Simulation summary

Task: estimate the LDA result for rock salt indium mononitride.
Answer: cell volume (8 atoms) 99.20 Å³

Task: estimate the r²SCAN result for the Ru-Pd-Al compound Ru₃PdAl₄ (Pmmm, No. 47).
Answer: cell volume (8 atoms) 107.3 Å³

Q: What does PET-MAD-S 1.6 (machine-learned potential) give for MnP-type IrSi (Pnma) (remark: doubtful: it relaxed to a cell whose proportions differ from the given one's by over 8%)?
A: The cell volume is 115.2 Å³ and the number of formula units Z is 4.

Q: What does vdW-DF-cx give for ZrTe2 (P-3m1)?
A: The cell volume (3 atoms) is 86.55 Å³.

Q: What does RPBE give for CsCl-type CdAg?
A: The cell volume is 40.86 Å³, the number of formula units Z is 1 and the volume per atom is 20.43 Å³.

Task: estimate the HSE06 result for Na6Cd9TiSn2O18 (C2).
Answer: cell volume 902.2 Å³ and number of atoms in the cell 72

Q: What does HSE06 give for the La-Ga compound La₃Ga₄ (Immm, No. 71)?
A: The cell volume (Z = 2) is 371.5 Å³ and the volume per atom is 26.54 Å³.

Task: estimate the optPBE-vdW result for the Ru-Rh-Al compound Ru₂RhAl (P4/mmm, No. 123).
Answer: cell volume (4 atoms) 56.42 Å³ and volume per atom 14.10 Å³

Q: What does HSE06 give for LiNbO3-type magnesium titanium trioxide (R3c, No. 161)?
A: The cell volume (hexagonal axes, 30 atoms) is 303.6 Å³.

Q: What does r²SCAN give for magnesium cobalt nickel carbide (Mg₂Co₃Ni₃C₂) (P4mm, No. 99)?
A: The cell volume is 106.1 Å³ and the number of atoms in the cell is 10.

Q: What does HSE03 give for Bi₄S₅Te (C2/m, No. 12)?
A: The cell volume (20 atoms) is 639.7 Å³.

Task: estimate the r²SCAN result for sodium terbium chloride (Na₃TbCl₆) (Pca2₁, No. 29).
Answer: cell volume 2078 Å³ and number of atoms in the cell 80

Task: estimate the LDA result for rubidium rhodium oxide (RbRhO₂) (R3̄m, No. 166).
Answer: cell volume (hexagonal axes) 154.0 Å³ and number of formula units Z 3

Task: estimate the PET-OMat-S (machine-learned potential) result for rhenium germanide (ReGe) (P2₁3, No. 198).
Answer: cell volume 121.0 Å³ and number of formula units Z 4

Q: What does PBEsol give for MoPd3Rh5 (Imm2)?
A: The cell volume (18 atoms) is 251.2 Å³.

Q: What does HSE06 give for cesium nickel bromide (Cs₂NiBr₅) (P4/mmm, No. 123)?
A: The cell volume (8 atoms) is 307.9 Å³.